| Formula | Symmetry | Theory | Result |
|---|---|---|---|
| ZnHg7SSe7 | P3m1 | PET-MAD-S 1.6+D3(BJ) (machine-learned potential) | unit cell volume 446.7 Å³; number of formula units Z 1 |
| SrPtS2O | Cmcm | r2SCAN+rVV10 | cell volume V 387.5 Å³; number of atoms in the cell 20 |
| HfZrSi2O8 | I-4m2 | MACE-MPA-0 (machine-learned potential) | cell volume V 268.3 Å³; number of formula units Z 2 |
| TiFeIrGa | F-43m | PBEsol | unit cell volume (Z = 4) 208.3 Å³ |
| Mo2S3 (molybdenum(III) sulfide) | P21/m | PBE | unit-cell volume 167.1 Å³; number of atoms in the cell 10 |
| Ta7Te4Se9 | R3 | r2SCAN+rVV10 | unit-cell volume (hexagonal axes, Z = 6) 2734 Å³ |
| Ba2SrHf3O9 | P4/mmm | LDA | conventional cell volume (15 atoms) 207.4 Å³ |
| Bi2O3 (bismuth sesquioxide) | Iba2 | r2SCAN+rVV10 | unit cell volume 339.8 Å³; number of formula units Z 4; volume per atom 16.99 Å³ |
| InGaO3 | Cm | PBE | cell volume 250.7 Å³; number of atoms in the cell 20 |
| AlVO2(BO3) | Cc | r2SCAN+U | volume of the conventional unit cell (32 atoms) 278.4 Å³ |
| AgCuSe (silver copper selenide) | P4/nmm | r2SCAN+rVV10 | cell volume V 103.4 Å³; number of formula units Z 2 |
| Lu3Si5N9O | Pbcm | PBEsol | unit-cell volume 830.0 Å³; number of formula units Z 4 |
| MgGeAl2In2S8 | Cm | PBEsol | unit cell volume (Z = 2) 578.9 Å³ |
| PtPdAl2 | P4/mmm | SevenNet-0 (machine-learned potential) | volume of the unit cell 58.87 Å³; number of formula units Z 1 |
| In2GaBN4 | I-42m | MS1 | cell volume (16 atoms) 186.4 Å³ |
| BaZnCl4 | Pnna | r2SCAN+rVV10 | unit cell volume 670.6 Å³; number of formula units Z 4 |
| HfZr2Rh3 | Immm | r2SCAN | volume of the unit cell 214.6 Å³; number of formula units Z 2 |
| Ag7Sn | Fmmm | r2SCAN+SOC | conventional cell volume (Z = 4) 575.3 Å³ |
| AgTaO3 | R-3c | LAK | conventional cell volume (hexagonal axes) 375.8 Å³; number of formula units Z 6 |
| Ru5Pt3Ni2 | P2/m | LDA | conventional cell volume 131.2 Å³; number of atoms in the cell 10 |
| Cs4Pb2Cl4IBr3 | Amm2 | r2SCAN | conventional cell volume 1182 Å³; number of formula units Z 2 |
| Pb2OS | P4/nmm | HSE06+D3 | cell volume V 185.5 Å³; number of atoms in the cell 8; volume per atom 23.19 Å³ |
| InGaS2Se | Cmc21 | PBEsol+D3(BJ) | unit-cell volume (20 atoms) 440.7 Å³ |
| Y4ScSe4 | I4/m | r2SCAN | unit cell volume (Z = 2) 445.6 Å³ |